majindeite (Mo3Mg2O8)
functional: r2SCANh
magnetic moment: 0.00 μB per formula unit

Zn2Ti Laves phase
functional: revTPSS
magnetic moment: 1.14 μB per formula unit

SrCaRuTaO6 [F-43m]
functional: PBEsol
remark: another spin order may be lower
magnetic moment: 0.92 μB per formula unit

tetragonal VCu3S4 [I-42m]
functional: r2SCAN+rVV10
magnetic moment: 0.00 μB per formula unit

orthorhombic AlMnSi [Fdd2]
functional: r2SCAN
magnetic moment: 0.00 μB per formula unit

hexagonal SnAl9Ni6Tb2 [P6/mmm]
functional: r2SCAN
remark: 4f moments left out
magnetic moment: 0.00 μB per formula unit

Na2CdH4 [Fddd]
functional: r2SCAN
magnetic moment: 0.00 μB per formula unit

orthorhombic FeLi2CsF6 [Immm]
functional: r2SCAN+U
magnetic moment: 0.00 μB per formula unit

tetragonal YTbSb2 [P4/mmm]
functional: r2SCAN+rVV10
remark: 4f moments left out
magnetic moment: 0.00 μB per formula unit

orthorhombic Ga9Ru3Y2 [Cmcm]
functional: r2SCAN
magnetic moment: 0.00 μB per formula unit

trigonal Mo2Cu2S5 [P-3m1]
functional: r2SCAN+rVV10
magnetic moment: 0.00 μB per formula unit

cubic Sr4NaB3N6 [Im-3m]
functional: r2SCAN
magnetic moment: 0.00 μB per formula unit